Calculated properties

HgZrO3 in R-3c by r²SCAN => volume of the unit cell (hexagonal axes, Z = 6) 398.4 Å³
B19 MgCd by PET-OMat-S (machine-learned potential) => volume of the unit cell 86.30 Å³, number of formula units Z 2
Ca2Pt2Ga in C2/m by PBEsol => volume of the unit cell (10 atoms) 206.7 Å³
Fr3Cu3Sb2 in R-3m by PET-MAD-S 1.6 (machine-learned potential) => volume of the unit cell (hexagonal axes) 852.0 Å³, number of formula units Z 3, volume per atom 35.50 Å³
Cs2TiMoN4 in F-43m by LDA => volume of the unit cell (Z = 4) 623.0 Å³
SnAu in Pm-3m by PET-OMat-S (machine-learned potential) => volume of the unit cell (2 atoms) 44.95 Å³, volume per atom 22.48 Å³
Sr2PtZn3Ga4 in P-4m2 by PBEsol => volume of the unit cell (Z = 1) 195.7 Å³
Al2PbSnO6 in Pmm2 by PBE => volume of the unit cell (Z = 1) 186.5 Å³, volume per atom 18.65 Å³
Cr2O5 in Cmcm by r2SCAN+U+rVV10 => volume of the unit cell (Z = 4) 386.7 Å³, volume per atom 13.81 Å³
ZrTiGe2Si2 in C2 by r²SCAN => volume of the unit cell 194.3 Å³, number of formula units Z 2
AlB2-type HfB2 in P6/mmm by r2SCAN+rVV10 => volume of the unit cell 29.49 Å³, number of formula units Z 1
InAlPSb in Pmm2 by PBEsol => volume of the unit cell 107.9 Å³, number of atoms in the cell 4, volume per atom 26.97 Å³
Sr3Ag2Zn2Sb4 in P-3m1 by r²SCAN => volume of the unit cell 310.0 Å³, number of atoms in the cell 11, volume per atom 28.18 Å³
Y2ScRu5B2 in P4/mbm by r²SCAN => volume of the unit cell 293.6 Å³, number of atoms in the cell 20, volume per atom 14.68 Å³
Ta2PdSe6 in C2/m by PBE+D3(BJ) => volume of the unit cell (18 atoms) 383.7 Å³
Sr2TaWO6 in I4/m by r²SCAN => volume of the unit cell (20 atoms) 259.4 Å³, volume per atom 12.97 Å³
tetragonal SrC2 in I4/mmm by MS2 => volume of the unit cell 113.3 Å³, number of formula units Z 2
IrRh7 in Fm-3m by r²SCAN => volume of the unit cell 440.9 Å³, number of atoms in the cell 32, volume per atom 13.78 Å³
PdPt6Cu in Fm-3m by r²SCAN => volume of the unit cell 473.6 Å³, number of atoms in the cell 32
LiBeGaAs2 in P-4m2 by r²SCAN => volume of the unit cell 86.40 Å³, number of atoms in the cell 5, volume per atom 17.28 Å³
aluminium sulphide (Al2S3) in I41md by r²SCAN => volume of the unit cell 478.9 Å³, number of atoms in the cell 20
dicopper telluride (Cu2Te) in Imm2 by RPBE => volume of the unit cell (Z = 2) 137.3 Å³
Ca3Y5Se8 in R-3m by r²SCAN => volume of the unit cell (hexagonal axes, 48 atoms) 1175 Å³
zinc-blende GaP in F-43m by WC => volume of the unit cell (8 atoms) 164.4 Å³, volume per atom 20.55 Å³
TiNi2SiGe in Fmm2 by r²SCAN => volume of the unit cell (20 atoms) 266.0 Å³
AgCuZnCl4 in Cmcm by r²SCAN => volume of the unit cell (Z = 4) 631.4 Å³
In2AsSb in P-4m2 by PET-OMAD-S+D3(BJ) (machine-learned potential) => volume of the unit cell 121.1 Å³, number of formula units Z 1
AgZnGaS3 in Cm by r2SCAN+rVV10 => volume of the unit cell 247.3 Å³, number of formula units Z 2
Ti7Ni in I4/mmm by LDA => volume of the unit cell (Z = 2) 238.0 Å³
Bi7SbO12 in P1 by r²SCAN => volume of the unit cell (20 atoms) 361.2 Å³, volume per atom 18.06 Å³
LaScOTe2 in P4/nmm by PBEsol => volume of the unit cell (10 atoms) 251.8 Å³, volume per atom 25.18 Å³
KRbI2O6 in Pm by LDA => volume of the unit cell 164.3 Å³, number of formula units Z 1, volume per atom 16.43 Å³